Computed values

DFT (r2SCAN) gives InIr5Sc2B2 (P4/mbm, tetragonal) a worst-axis ρ_0λ of 103 ×10⁻¹⁶ Ω m².
DFT (r2SCAN) gives Zn3Cu2Sc2 (C2/m, monoclinic) a worst-axis ρ_0λ of 26.9 ×10⁻¹⁶ Ω m².
DFT (r2SCAN) gives Al10Ru2Y (Cmcm, orthorhombic) a worst-axis ρ_0λ of 46.1 ×10⁻¹⁶ Ω m².
DFT (r2SCAN) predicts that HfTiAs2 (P-3m1) has a worst-axis ρ_0λ of 43.9 ×10⁻¹⁶ Ω m².
DFT (r2SCAN) predicts that GaMn5V6 (Immm, orthorhombic) has a worst-axis ρ_0λ of 19.8 ×10⁻¹⁶ Ω m² and a current spin polarisation P of -56 %.
DFT (r2SCAN) predicts that InRh5Ca2B2 (P4/mbm, tetragonal) has a worst-axis ρ_0λ of 24.8 ×10⁻¹⁶ Ω m².
DFT (r2SCAN) predicts that NiCaC2 (Amm2, orthorhombic) has a worst-axis ρ_0λ of 408 ×10⁻¹⁶ Ω m².
DFT (r2SCAN) gives Pt3Sr2Ge (R-3m, rhombohedral) a worst-axis ρ_0λ of 17.0 ×10⁻¹⁶ Ω m².